Sc2 Se1 [P-3m1] by rev-vdW-DF2 → cell volume (Z = 3) 199.6 Å³
Ga4SnSe7 [Pc] by HSE06 → unit cell volume (Z = 2) 649.9 Å³
orthorhombic BaBr2 by PBE → volume of the unit cell (Z = 4) 425.6 Å³
Al1 Mo3 O6 [R-3] by r2SCAN → conventional cell volume (hexagonal axes) 605.4 Å³, number of formula units Z 6, volume per atom 10.09 Å³
Bi2 Ga1 I1 S4 [C2/m] by r2SCAN → unit-cell volume 432.3 Å³, number of formula units Z 2
Cd3 Hg2 Se3 Te2 [Cm] by PBEsol → volume of the unit cell 615.4 Å³, number of formula units Z 2, volume per atom 30.77 Å³
Be3 Hg1 S2 Se2 [Pmm2] by PBEsol → unit cell volume 143.3 Å³, number of formula units Z 1
O5 Ti4 [I4/m] by r²SCAN+U → conventional cell volume 190.1 Å³, number of formula units Z 2